Simulation summary

* B-Ta2O5 [C2/c]: PET-OMAD-S (machine-learned potential) conventional cell volume 335.0 Å³, number of atoms in the cell 28
* Rh2AgIn3 [P4/mmm]: r2SCAN conventional cell volume 105.4 Å³, number of formula units Z 1
* ZnCd5S6 [P31m]: PET-OMat-S+D3(BJ) (machine-learned potential) conventional cell volume 289.9 Å³, number of atoms in the cell 12, volume per atom 24.16 Å³
* CrSeI [I41md]: r2SCAN conventional cell volume 638.4 Å³, number of formula units Z 8
* Ti4Mn16Al3Ga [P-43m]: PET-OMat-S (machine-learned potential) conventional cell volume 296.7 Å³, number of formula units Z 1
* K3Tl3PbO8 [R-3m]: r2SCAN conventional cell volume (hexagonal axes, Z = 3) 752.0 Å³, volume per atom 16.71 Å³
* NaSbTe2 [C2/c]: r²SCAN+rVV10 conventional cell volume 516.5 Å³, number of atoms in the cell 16
* HfZrTi2O8 [Pm]: PBEsol conventional cell volume (12 atoms) 220.2 Å³
* ordered InSe0.5S0.5 [R3m]: SevenNet-l3i5+D3(BJ) (machine-learned potential) conventional cell volume (hexagonal axes) 339.9 Å³, number of atoms in the cell 12
* monoclinic WO2 [P21/c]: vdW-DF3-opt2 conventional cell volume 134.0 Å³, number of formula units Z 4, volume per atom 11.17 Å³
* K2SiAs2 [Ibam]: r2SCAN conventional cell volume 593.1 Å³, number of atoms in the cell 20
* GaAlP2 [R3m]: HSE06 conventional cell volume (hexagonal axes) 244.7 Å³, number of formula units Z 3
* ScIn2Al [I-4m2]: PBEsol conventional cell volume 165.6 Å³, number of formula units Z 2
* HgZnSe2 [I-42d]: r²SCAN+D3(BJ)-ATM conventional cell volume 408.4 Å³, number of formula units Z 4, volume per atom 25.52 Å³
* NiCoCl4 [Imma]: r²SCAN+U conventional cell volume (Z = 4) 501.8 Å³, volume per atom 20.91 Å³
* CdGeNBi [P3m1]: PBEsol conventional cell volume (4 atoms) 94.05 Å³
* Sr2SeO5 [I4mm]: r2SCAN conventional cell volume 237.6 Å³, number of atoms in the cell 16
* NaO3Br [R3m]: PBEsol conventional cell volume (hexagonal axes) 233.2 Å³, number of formula units Z 3
* BiInO2 [P21/m]: r²SCAN+rVV10 conventional cell volume 266.9 Å³, number of formula units Z 4
* PbNi2F6 [P-31m]: r²SCAN+U conventional cell volume (Z = 1) 127.4 Å³
* YSiO2N [Pnma]: r2SCAN conventional cell volume (20 atoms) 191.2 Å³
* BaPdRuO6 [P312]: r2SCAN conventional cell volume 134.3 Å³, number of atoms in the cell 9
* Ti4NiPd [P4/mmm]: BEEF-vdW conventional cell volume (Z = 1) 93.04 Å³
* YTiGe [P4/nmm]: LDA conventional cell volume (6 atoms) 118.3 Å³
* β-BeO: HSE06 conventional cell volume 56.59 Å³, number of atoms in the cell 8
* Mn2As [P4/nmm]: PBEsol conventional cell volume 78.34 Å³, number of formula units Z 2
* Tb2Cu(SO4)2(OH)4 [P2_1/c]: r²SCAN+U conventional cell volume 444.4 Å³, number of formula units Z 2, volume per atom 10.58 Å³
* Na4ZnHg3As4 [I-42m]: PET-OMat-S (machine-learned potential) conventional cell volume 575.3 Å³, number of formula units Z 2
* Mg6Ir2Cu [P-3m1]: r2SCAN conventional cell volume 148.0 Å³, number of atoms in the cell 9
* Bi2VTe4 [R-3m]: r²SCAN+rVV10 conventional cell volume (hexagonal axes) 663.6 Å³, number of formula units Z 3, volume per atom 31.60 Å³
* Sr2HfPbO6 [P2_1/c]: HSE06 conventional cell volume 280.8 Å³, number of atoms in the cell 20, volume per atom 14.04 Å³
* CuZnSi [P6_3/mmc]: r2SCAN conventional cell volume (6 atoms) 85.62 Å³